Crystal & Space group & Theory & Remark & Net moment per formula unit [μB] \\
\hline
KLaO2 & R-3m & r2SCAN & - & 0.00 \\
SrZr(PO4)2 & P-1 & r²SCAN+rVV10 & - & 0.00 \\
SrNiMnGe$_2$ & I$\bar{4}$m2 & WC & - & 2.80 \\
SrCd$_3$O$_4$ & R$\bar{3}$c & PBE0 & - & 0.00 \\
LiZr$_2$Ir$_2$CuSn$_2$ & R3m & r²SCAN+rVV10 & - & 0.00 \\
PdCl$_2$ (palladium(II) chloride) & C2/m & HSE06+D3 & - & 0.00 \\
NASICON-type lithium titanium phosphate & - & r2SCAN & - & 0.00 \\
LiCaH$_3$ & R$\bar{3}$c & r2SCAN & - & 0.00 \\
PdGa$_2$S$_4$ & I4/m & r²SCAN+rVV10 & - & 0.00 \\
FeScGaAlN4 & P3m1 & r2SCAN & the magnetic order is undecided & 0.00 \\
HfRePtSe$_6$ & P3m1 & r²SCAN+rVV10+SOC & another spin order may be lower & 2.46 \\
K$_2$CoCl$_2$F$_2$ & C2/m & r²SCAN+U & - & 3.00 \\
PtPdNiGa & Pmmm & LDA & - & 0.00 \\
LiSr$_2$Cu$_3$Se$_4$ & P2$_1$/m & r²SCAN+rVV10 & - & 0.00 \\
CrH$_2$ (chromium dihydride) & R$\bar{3}$m & HSE06+D3 & the magnetic order is undecided & 3.7 \\
TaGa2Ge2 & Cmcm & r2SCAN & - & 0.00 \\